First-principles data

Crystal  Space group  Case  Method  Remark  Result  observed
trigonal MgMn3SSe3  #156  -  PET-OMat-S (machine-learned potential)  -  wavenumber of the lowest-lying optical phonon at the Brillouin zone centre (negative if imaginary) 38.25 cm^-1  -
orthorhombic Ba2CuPdGe6  #38  -  GGA-PBEsol  without LO-TO splitting  highest optical phonon frequency at Γ 209 cm^-1  -
monoclinic C4H8Cd3N6O10S2  #14  -  r2SCAN+rVV10  -  electric field gradient Vzz at S -2.03 ×10²¹ V/m²; sulfur electric field gradient (EFG) asymmetry parameter 0.82; magnitude of the S quadrupole coupling constant 3.41 MHz; S NQR frequency ν_NQR (highest line) 1.89 MHz  -
orthorhombic YTaO2(TeO3)2  #64  -  r2SCAN meta-GGA  -  Y 4d PDOS per atom integrated over occupied states 1.1; VBM-referenced center of mass of the occupied Y 4d partial DOS -3.68 eV; Ta 5d PDOS per atom integrated over occupied states 2.3; VBM-referenced center of mass of the occupied Ta 5d partial DOS -3.99 eV; Te 5s PDOS per atom integrated over occupied states 1.4; VBM-referenced center of mass of the occupied Te 5s partial DOS -8.51 eV  -
orthorhombic Sc2IrCuAl4  #38  -  r2SCAN meta-GGA  -  bulk modulus B0 117 GPa  -
MgPdF6  R-3  (01-12) surface, ending in F over 2 F, from the bulk band edges  r2SCAN meta-GGA  -  surface ionisation energy 9.71 eV  -
rhombohedral ScZrMnCo3  #160  -  r2SCAN meta-GGA  -  L* (CIELAB colour) 81; a* -1; CIELAB b* 2; C*ab 2  -
monoclinic ordered WSe0.5S1.5  #6  vacant tungsten site (VW), 1b lattice site, (x, y, z) = (0.49, 0.5, 1.0), growth limit where this defect forms most easily  r2SCAN+rVV10 with HSE06 band edges  further charges may be stable  E_form (EF at midgap) 4.03 eV  -
monoclinic HfNbBi  #12  -  r2SCAN meta-GGA  -  L* (CIELAB colour) 77; a* 0.00; CIELAB b* 2; C*ab 2  -
monoclinic MoAl3  #12  hole carriers  HSE06 + SOC  -  900 K Seebeck coefficient when doped to 1e+18 carriers per cubic centimeter -107 μV/K; 900 K Seebeck coefficient when doped to 1e+19 carriers per cubic centimeter -96 μV/K; 900 K Seebeck coefficient when doped to 1e+20 carriers per cubic centimeter 31 μV/K; 900 K Seebeck coefficient when doped to 1e+21 carriers per cubic centimeter 102 μV/K  -
monoclinic Ta2Ni3Pt2  #12  -  r2SCAN meta-GGA  -  reflectance (λ = 450 nm) 54 %; reflectance (λ = 550 nm) 52 %; reflectance (λ = 633 nm) 51 %; reflectance (λ = 650 nm) 51 %  -
monoclinic CrP4  #15  (001)-oriented surface, top layer 2 P, then Cr  r2SCAN meta-GGA  -  E_surf 0.60 J/m²  -
orthorhombic ZrTiPt2Si4  #38  superlattice, 1/1 stacking  r2SCAN meta-GGA  -  D_calc 8.351 g/cm3; average nearest-neighbor distance 2.451 angstrom; cell length a 3.861 angstrom; unit-cell parameter b 3.679 angstrom; cell length c 17.96 angstrom; average nearest-neighbor distance around Zr (CN = 10) 2.910 angstrom  -
monoclinic SrAcTcN4  #11  -  r2SCAN shifted to the HSE06 gap  -  refractive index in the long-wavelength limit 2.43; electronic contribution to the dielectric constant 5.89; optical constant n at 589 nm 2.57; long-wavelength birefringence 0.137; birefringence (λ = 589 nm) 0.165; reciprocal dispersive power 12  -
monoclinic W18O49  -  biaxial ε∥ = +0.75%, (001) plane  HSE12  -  electronic density of states near the Fermi level (within about 0.4 eV) 0.144 states/eV per atom; E(ε) − E(0) 2.311 meV/atom; mean in-plane stress σ∥ (positive = tensile) 3.838 GPa  -
As2S5  Fdd2  holes  r2SCAN + SOC  -  300 K Seebeck coefficient when doped to 1e+18 carriers per cubic centimeter 623 μV/K; 300 K Seebeck coefficient when doped to 1e+19 carriers per cubic centimeter 425 μV/K; 300 K Seebeck coefficient when doped to 1e+20 carriers per cubic centimeter 232 μV/K; 300 K Seebeck coefficient when doped to 1e+21 carriers per cubic centimeter 83 μV/K  -
Nb3Zn2N  P4132  -  r2SCAN meta-GGA  -  unscreened Drude ħω_p 1.70 eV; lowest bulk plasmon energy 17.40 eV; total solar absorptance of an opaque surface 43 %; visible light transmission (VLT) through a 10 nm film 19 %; average imaginary part of the interband relative permittivity (800–2500 nm) 39  -
C11H7NO2  P-1  -  r2SCAN+rVV10  -  ⟨q_Bader⟩(C) 0.25 e; ⟨q_Bader⟩(O) -1.18 e; ⟨q_Bader⟩(N) -1.30 e  -
w-BN  #186  -  HSE06 hybrid DFT  -  calculated energy band gap 6.54 eV  BN (hexagonal, P63/mmc): band gap = 6.4 eV (approximate)
tetragonal ZrNbC2  #123  -  r2SCAN meta-GGA  -  plasma frequency ωp 5.95 eV; root-mean-square Fermi velocity 7.45 ×10⁵ m/s; ρ·λ 10.5 ×10⁻¹⁶ Ω m²; minimum unscreened plasma frequency 5.72 eV; max. plasma freq. 6.38 eV; resistivity scaling figure of merit ρλ for the best axis 9.37 ×10⁻¹⁶ Ω m²  -
triclinic CaCo4Sn2Sb10  #1  temperature: 300, bands: hse06, carriers: electrons, doping: 19  AMSET without the carriers' screening of phonons (r2SCAN's bands fitted to HSE06's, with spin-orbit coupling)  -  AMSET-predicted Seebeck coefficient α at 300 K for 10¹⁹ cm⁻³ electron doping -323 μV/K; n-type PF_max at 300 K calculated with AMSET 65.7 μW/(cm K²); n-type PF_max at 300 K (AMSET, best axis) 89.4 μW/(cm K²); AMSET n-type PF_best/PF_worst at 300 K and the optimal doping for the best axis 2.1; peak n-type ZT at 300 K with an assumed lattice thermal conductivity 0.84  -
orthorhombic Hf2CuGe4  #63  -  r2SCAN meta-GGA  -  net spin moment 0.00 μB per atom  -
Zr2AgCu  P4/mmm  -  AM05  -  wavenumber of the lowest-lying optical phonon at the Brillouin zone centre (negative if imaginary) 104.7 cm^-1  -
cubic TaPtAl  #216  T/K = 600  r2SCAN meta-GGA  -  50% thermal conductivity accumulation frequency at 100 nm grain size 91 cm^-1; 90% thermal conductivity accumulation frequency at 100 nm grain size 137 cm^-1  -
La4Rh3Bi8  P-4m2  -  r2SCAN+rVV10  -  total spin moment (SOC included) 0.93 μB per formula unit  -
cubic Pd6TeO8  #225  (311)-oriented surface  r2SCAN+rVV10  -  E_surf 1.19 J/m²  -
ScGa2Al6  C2/m  -  r2SCAN meta-GGA  -  imaginary part of the interband dielectric function at 3 eV 16; imaginary part of the interband dielectric function at 5 eV 3.9  -
LaF3  P63/mmc  -  r2SCAN meta-GGA  -  wavenumber of the highest-lying longitudinal polar phonon 462 cm^-1  -
trigonal NbVCTe2  #156  -  HSE06 hybrid DFT  -  bandgap calculated with spin–orbit coupling (SOC) 0.00 eV  -
CuBSSe  #122  random solid solution  r2SCAN meta-GGA  -  ΔHf -0.30 eV/atom  -
tetragonal Y4Ge2N  #139  -  r2SCAN meta-GGA  -  L* (CIELAB colour) 72; a* -5; CIELAB b* 10; C*ab 11  -
monoclinic CeAsO3  #14  -  r2SCAN+U  -  average volume per atom 14.4 Å³/atom  -